Task: estimate the r²SCAN+rVV10 result for Cs2TeI6 (Fm-3m).
Answer: shear modulus 7.4 GPa, Young's modulus 18.9 GPa, Poisson ratio 0.28, density 4.81 g/cm³, hydrostatic bulk modulus 14.1 GPa and universal anisotropy index 0.57
In the lab, it shows a density of 4.83 g/cm³ (K2PtCl6 type, calculated from X-ray cell, X-ray powder diffraction).

Q: What does r²SCAN with HSE06 band edges give for In on ZnSe(001) (remark: this method failed a lab check: a barrier's change between two contacts on one III–V crystal; this method failed a lab check: a barrier's change between two nitrides or other such compounds on Si or Ge)?
A: The electron barrier is 0.77 eV and the hole barrier is 1.52 eV.
Experimentally, In on ZnSe has a Schottky barrier for electrons of 0.91 eV (300 K, n-type; average where reported values spread).

Q: What does r²SCAN+rVV10 give for the C12H14O16Zn3 (001) surface (P-1) (outermost layer HO, subsurface O)?
A: The surface energy is 0.45 J/m2.

Task: estimate the r²SCAN+rVV10 result for Ga2PuBr5 (Fmmm).
Answer: volume 36.4 Å³/atom

Q: What does r²SCAN with spin–orbit coupling give for SrTeO3 (C2)?
A: The valence spin splitting is 1 meV and the conduction spin splitting is 5 meV.

Task: estimate the DFT (r2SCAN) result for LiPtBi2 (P-3m1).
Answer: electrons per atom (filled shells, Pt 5d) 9.1, band centre from the Fermi level (filled shells, Pt 5d) -3.58 eV, electrons per atom (filled shells, Bi 6s) 1.8, band centre from the Fermi level (filled shells, Bi 6s) -11.15 eV, electrons per atom (filled shells, Bi 6p) 3.4 and band centre from the Fermi level (filled shells, Bi 6p) -2.98 eV

Task: estimate the hybrid DFT (HSE06) result for Sr4V4O11 (Pm).
Answer: electronic permittivity 5.72, refractive index 2.39, birefringence 0.168, reflectance below the gap 0.168 and electronic polarisability 34.5 Å³ per formula unit

Q: What does DFT (r2SCAN) give for LiY2TaO6 (R3)?
A: The calculated least direct gap with spin-orbit coupling is 4.99 eV.

Q: What does r²SCAN+rVV10 give for C7H15N3O6 (P1)?
A: The calculated least direct gap is 5.04 eV.

Q: What does DFT (r2SCAN) give for Cu3Au2Si (Cm)?
A: The reflectance (450 nm) is 58 %, the reflectance (550 nm) is 63 %, the reflectance (633 nm) is 69 % and the reflectance (650 nm) is 70 %.

Q: What does DFT (r2SCAN) give for Mg2MoO4(SeO3) (P21) (300 K)?
A: The median free path (heat carriers) is 25 nm, the median speed (heat carriers) is 2.5 km/s and the median lifetime (heat carriers) is 7.5 ps.

Task: estimate the r²SCAN+rVV10 with HSE06 band edges result for B on Se's site in 2H-WSe2 (P63/mmc) (in the growth that favours it most).
Answer: formation energy with Fermi level in mid gap 2.67 eV

Task: estimate the DFT (r2SCAN) result for SrPd8Cu4 (I4/mmm).
Answer: mean Bader charge (Sr) 1.39 e, mean Bader charge (Pd) -0.25 e and mean Bader charge (Cu) 0.15 e

Task: estimate the DFT (r2SCAN) result for Sr2MgNi3Ge4 (P-4m2).
Answer: plasma frequency 4.38 eV, rms Fermi velocity 5.17 ×10⁵ m/s, resistivity times mean free path 13.8 ×10⁻¹⁶ Ω m², lowest plasma frequency 3.19 eV, highest plasma frequency 4.87 eV and resistivity times mean free path along best axis 11.3 ×10⁻¹⁶ Ω m²

Task: estimate the r²SCAN+rVV10 result for cubic HfPdSn (110) with a hexagonal Sm (0001) overlayer (remark: this method failed a lab check: work of separation).
Answer: work of separation 2.94 J/m²

Q: What does DFT (r2SCAN) give for Sc2Co3Ga5 (Ibam)?
A: The mean Bader basin volume (Sc) is 11.4 Å³, the mean Bader basin volume (Co) is 15.0 Å³ and the mean Bader basin volume (Ga) is 16.4 Å³.

Q: What does SevenNet-0 (machine-learned potential) give for NbW4 (I4/mmm)?
A: The formation energy is -0.08 eV/atom.

Q: What does HSE06+D3 give for Ge4H6Cl10Si4 (P-1)?
A: The volume is 24.8 Å³/atom.

Q: What does OFR2 give for Heusler Ru2MnGa?
A: The volume is 13.0 Å³/atom.

Task: estimate the DFT (r2SCAN) result for TiNiP (Pnma).
Answer: mean Bader basin volume (Ti) 9.6 Å³, mean Bader basin volume (Ni) 11.2 Å³ and mean Bader basin volume (P) 16.1 Å³

Task: estimate the BEEF-vdW result for defect chalcopyrite CdGa2S4.
Answer: calculated band gap 2.14 eV
Measurements on CdGa2S4 (I-4) find a band gap of 3.44 eV (defect chalcopyrite, 298 K).

Q: What does r²SCAN+U give for SrAcCrO4 (I4mm)?
A: The distance to the next valence band of its spin is 0.25 eV.

Task: estimate the r²SCAN+U result for Ni(VO)2(PO4)2 (P21/c) (300 K).
Answer: lattice thermal conductivity (a) 7.9 W/(m K), lattice thermal conductivity (b) 5.8 W/(m K) and lattice thermal conductivity (c) 4.4 W/(m K)

Q: What does r²SCAN+rVV10 give for RaRuCl6 (C2/c)?
A: The electron density of states mass is 19 m_e, the effective density of conduction states at 300 K is 2.1e+21 per cm³, the distance to the next conduction band of its spin is 0.00 eV, the hole mass is 4.9 m_e, the hole density of states mass is 5.9 m_e and the effective density of valence states at 300 K is 3.6e+20 per cm³.

Q: What does r²SCAN+rVV10 give for cubic CoSi2 (110) with a cubic YB12 (110) overlayer?
A: The work of separation is 3.86 J/m², the shortest distance across is 2.04 Å and the contact potential is 0.296 eV.

Task: estimate the r²SCAN+U result for K2NaTiF6 (Immm).
Answer: density 2.99 g/cm³ and energy above competing phases -26 meV/atom

Q: What does DFT (r2SCAN) give for IrPdSi2 (Pmc21)?
A: The electrons per atom (filled shells, Ir 5d) is 8.1, the band centre from the Fermi level (filled shells, Ir 5d) is -3.85 eV, the electrons per atom (filled shells, Pd 4d) is 9.2, the band centre from the Fermi level (filled shells, Pd 4d) is -4.47 eV, the electrons per atom (filled shells, Si 3p) is 2.7 and the band centre from the Fermi level (filled shells, Si 3p) is -4.59 eV.

Task: estimate the DFT (r2SCAN) result for La3Y4Ag (P4/mmm).
Answer: log moment slope with log volume 0.71 and hydrostatic bulk modulus 38.1 GPa

Task: estimate the r²SCAN+rVV10 result for CaTb2Te4 (P2/m) (remark: 4f levels left out).
Answer: energy above hull 14 meV/atom, density 6.01 g/cm³ and formation energy with spin-orbit coupling -1.723 eV/atom

Task: estimate the r²SCAN+rVV10 result for CaSn4Te5 (Immm).
Answer: mean on site force constant (Ca) 60 N/m, mean on site force constant (Sn) 41 N/m and mean on site force constant (Te) 58 N/m

Q: What does hybrid DFT (HSE06) give for MgZn5Se6 (P3m1) (lattice fixed to that of MgZn5S6)?
A: The calculated smallest direct gap is 3.182 eV.

Q: What does hybrid DFT (HSE06) give for Ba3SSe2 (Immm)?
A: The calculated smallest direct gap is 3.100 eV.